Calculated properties

CrGe4Ti3 (R-3m) / DFT-PBEsol (remark: another spin order may be lower) / magnetic moment per formula unit: 2.02 μB
Cu2ZnSiTe4 (I-4) / HSE06+D3 / total magnetic moment per formula unit: 0.00 μB
InAlS2 (C2/c) / r2SCAN+rVV10 / total magnetic moment: 0.00 μB per formula unit
GaMn2O6Sb (R3) / r2SCANh / net magnetic moment: 0.00 μB per formula unit
PtRh2Sm (R-3m) / DFT-r2SCAN (remark: 4f moments left out) / total spin moment: 0.00 μB per formula unit
Cl3CrNa (C222_1) / r2SCAN+U / magnetic moment per formula unit: 0.00 μB
CoNi3Cu2In2 (Fmmm) / DFT-PBEsol (remark: another spin order may be lower) / net magnetic moment: 0.72 μB per formula unit
Ag2F8IrSr (P2/m) / DFT (LDA) (remark: doubtful: the smearing may have much effect on the result) / total spin moment per formula unit: 0.00 μB